{"formula": "MgPd2Ga", "sg": "P4/mmm", "xc": "r2SCAN", "remark": "doubtful: it relaxed to a cell whose proportions differ from the given one's by over 8%", "unit-cell volume (Z = 1) [Å³]": 59.60}
{"formula": "wolfram (W)", "xc": "SCAN", "cell volume (2 atoms) [Å³]": 30.91, "volume per atom [Å³]": 15.45}
{"formula": "Cs4CuBr3", "sg": "Cmmm", "xc": "HSE06", "volume of the conventional unit cell (Z = 2) [Å³]": 811.6}
{"formula": "Co2Ni2PdSi10", "sg": "Imm2", "xc": "GFN1-xTB (tight binding)", "unit cell volume (Z = 2) [Å³]": 443.4}
{"formula": "K2Ni3S4", "sg": "Fddd", "xc": "CHGNet 0.3.0 (machine-learned potential)", "unit cell volume (Z = 8) [Å³]": 1532}
{"formula": "CsRb3Tl2Ag2Te4", "sg": "Pm", "xc": "PBE0-1/3", "cell volume [Å³]": 474.6, "number of formula units Z": 1, "volume per atom [Å³]": 39.55}
{"formula": "Ti2TaNbRu2Al10", "sg": "I4/mmm", "xc": "MACE-MPA-0 (machine-learned potential)", "unit cell volume [Å³]": 495.7, "number of formula units Z": 2}
{"formula": "Mg2GaBiO6", "sg": "R3", "xc": "PBEsol", "unit-cell volume (hexagonal axes) [Å³]": 330.3, "number of atoms in the cell": 30, "volume per atom [Å³]": 11.01}
{"formula": "Au3In", "sg": "Pmmn", "xc": "PBE", "unit cell volume (Z = 2) [Å³]": 151.6}
{"formula": "Ti6SiC2", "sg": "P-6", "xc": "MS-B86bl", "unit cell volume (9 atoms) [Å³]": 116.8}
{"formula": "ZrTiC2", "sg": "P-3m1", "xc": "PET-OMat-S (machine-learned potential)", "volume of the unit cell [Å³]": 139.8, "number of formula units Z": 3, "volume per atom [Å³]": 11.65}
{"formula": "SiC3", "sg": "P-4m2", "xc": "PET-OMAD-S (machine-learned potential)", "cell volume [Å³]": 31.69, "number of formula units Z": 1}
{"formula": "Li2SrCu2Sb2", "sg": "R-3m", "xc": "r2SCAN", "volume of the unit cell (hexagonal axes, 21 atoms) [Å³]": 448.6, "volume per atom [Å³]": 21.36}
{"formula": "RuZn3", "sg": "Pmmm", "xc": "optB86b-vdW", "cell volume V [Å³]": 55.66, "number of atoms in the cell": 4}
{"formula": "ordered NbGa0.5Al1.5", "sg": "R-3m", "xc": "WC", "volume of the unit cell (hexagonal axes, 18 atoms) [Å³]": 280.9}
{"formula": "spinel cobalt rhodium oxide", "xc": "r2SCAN", "unit cell volume (56 atoms) [Å³]": 614.9, "volume per atom [Å³]": 10.98}
{"formula": "Ho2Cr2C3", "sg": "C2/m", "xc": "r2SCAN", "cell volume V [Å³]": 185.4, "number of formula units Z": 2}
{"formula": "Ti2CN", "sg": "P4/mmm", "xc": "LDA", "volume of the conventional unit cell [Å³]": 37.36, "number of formula units Z": 1}
{"formula": "BaNiCuP2", "sg": "I-4m2", "xc": "r2SCAN", "unit cell volume (Z = 2) [Å³]": 188.2, "volume per atom [Å³]": 18.82}
{"formula": "Ta2TiBi", "sg": "Cmcm", "xc": "PET-MAD-S 1.6 (machine-learned potential)", "unit-cell volume (Z = 4) [Å³]": 315.9}
{"formula": "beta-cristobalite-type germanium(IV) oxide", "sg": "I-42d", "xc": "r2SCAN", "remark": "doubtful: two programs disagree under PBEsol", "unit cell volume (Z = 4) [Å³]": 192.8}
{"formula": "ScY2Ga2N5", "sg": "Imm2", "xc": "PBEsol", "unit cell volume [Å³]": 287.6, "number of atoms in the cell": 20}
{"formula": "PdNiSb", "sg": "F-43m", "xc": "PBEsol", "unit-cell volume (Z = 4) [Å³]": 201.1}
{"formula": "MoCrC", "sg": "P21/c", "xc": "PBEsol", "unit cell volume (12 atoms) [Å³]": 130.9}